Calculated properties

TiNbNi₂ (Pm) (spin-paired calculation) was studied in r2SCAN meta-GGA, where its volume equals 13.6 Å³ per atom.

CdSnTe₂ (R3̄m) was studied in BEEF-vdW, where its volume equals 31.7 Å³ per atom.

Within r2SCAN meta-GGA, ScPd₂Al₃ (P6/mmm) is found to have a volume of 16.6 Å³ per atom.

Within r2SCAN meta-GGA, Mg₅CdO₆ (P2/m) is found to have a volume of 10.0 Å³ per atom.

Within r²SCAN+rVV10, Pu₂ICl₃ (C2/m) is found to have a volume of 33.6 Å³ per atom.

Within MACE-MPA-0 (machine-learned potential), FeCo₂SiGe (Pmma) is found to have a volume of 12.3 Å³ per atom.

SnS₂ (R3̄m) was studied in r²SCAN+rVV10, where its volume equals 23.1 Å³ per atom.

Nb₂W₅ (R3̄m) ((112̄0)-plane biaxial strain: +1%) was studied in GGA-PBEsol, where its volume equals 16.3 Å³ per atom.